Simulation summary

Task: estimate the r2SCAN+U result for CsCr2TiO8 [C2/m].
Answer: shortest Cr–O bond length 1.60 Å, shortest Ti–O bond length 1.94 Å and shortest Cs–O bond length 3.19 Å

Task: estimate the r2SCAN meta-GGA result for Ag3Mg4F12 [Im-3] (remark: may be too low, without LO-TO splitting).
Answer: max. phonon frequency 513 cm^-1